DFT results

PBEsol+SOC run on NiAs-type SnCu finished: density of states within about 0.2 eV of the Fermi energy = 0.311 states/eV per atom, average Fermi velocity = 11.10 10⁵ m/s
r2SCAN run on rock-salt scandium arsenide, under an applied pressure of 15 GPa finished: density of states within about 0.2 eV of the Fermi energy = 0.112 states/eV per atom
LDA run on CrB-type niobium monoboride, under +3.38% shear between [010] and [001] finished: density of states within about 0.2 eV of the Fermi energy = 0.238 states/eV per atom, average Fermi velocity = 5.869 10⁵ m/s
LDA (VWN) run on A15 V3Sn finished: density of states within about 0.2 eV of the Fermi energy = 1.507 states/eV per atom
PBE run on dysprosium oxytelluride (I4/mmm), +1.5% biaxial (001) strain at constant perpendicular cell length finished: density of states within about 0.2 eV of the Fermi energy = 2.615 states/eV per atom, spin polarisation near the Fermi level = -94.03 %, largest on-site spin moment = 4.730 Bohr magnetons, elastic strain energy = 4.938 meV/atom, average in-plane stress (σxx + σyy)/2 (tensile > 0) = 2.714 GPa
PBEsol run on TiAl3 (I4/mmm), on the lattice of VAl3 finished: density of states within about 0.2 eV of the Fermi energy = 0.425 states/eV per atom, average Fermi velocity = 4.590 10⁵ m/s, Drude ħω_p (rms average over x, y and z) = 4.354 eV, basal-plane Drude plasma energy ħω_p = 4.464 eV, Drude ħω_p (c-axis component) = 4.124 eV, ρ0λ averaged over transport directions = 13.63 10⁻¹⁶ Ω m²
WC run on CsCl-type PdIn finished: density of states within about 0.2 eV of the Fermi energy = 0.348 states/eV per atom, average Fermi velocity = 10.52 10⁵ m/s
LDA run on hexagonal yttrium disilicide finished: density of states within about 0.2 eV of the Fermi energy = 0.621 states/eV per atom, average Fermi velocity = 6.490 10⁵ m/s